trigonal Er2O2S [P-3m1, trigonal], n-type carriers by r²SCAN + spin-orbit coupling -> maximum S²σ/τ at 300 K 6.8 ×10¹⁰ W/(m K² s), maximum S²σ/τ at 600 K 22 ×10¹⁰ W/(m K² s), maximum S²σ/τ at 900 K 42 ×10¹⁰ W/(m K² s)
Zn2TeS [Cm], electrons by r²SCAN + spin-orbit coupling -> maximum S²σ/τ at 300 K 1.6 ×10¹⁰ W/(m K² s), maximum S²σ/τ at 600 K 6.3 ×10¹⁰ W/(m K² s), maximum S²σ/τ at 900 K 15 ×10¹⁰ W/(m K² s)
monoclinic Ba4OSn2 [P21/m, monoclinic], n-type carriers by r²SCAN + spin-orbit coupling (remark: The undoped crystal's own electrons and holes change the coefficient by 10 μV/K or more up to 10²⁰ per cm³ at 300 K, up to 10²⁰ at 600 K and up to 10²¹ at 900 K, and the second set's often at heavier doping and lower temperature too. Those values hang on the overlap, and on giving electrons and holes the same relaxation time. r2SCAN can close a real gap. HSE06 gives these bands no gap) -> maximum S²σ/τ at 300 K 8.5 ×10¹⁰ W/(m K² s), maximum S²σ/τ at 600 K 14 ×10¹⁰ W/(m K² s), maximum S²σ/τ at 900 K 15 ×10¹⁰ W/(m K² s)
tetragonal Al2BiSb [I-42d, tetragonal], holes by r²SCAN + spin-orbit coupling (remark: The undoped crystal's own electrons and holes change the coefficient by 10 μV/K or more up to 10¹⁸ per cm³ at 900 K, and the second set's often at heavier doping and lower temperature too. Those values hang on the gap, and on giving electrons and holes the same relaxation time. r2SCAN usually makes a gap too narrow. HSE06 gives these bands a gap of 0.86 eV) -> maximum S²σ/τ at 300 K 4.6 ×10¹⁰ W/(m K² s), maximum S²σ/τ at 600 K 13 ×10¹⁰ W/(m K² s), maximum S²σ/τ at 900 K 25 ×10¹⁰ W/(m K² s)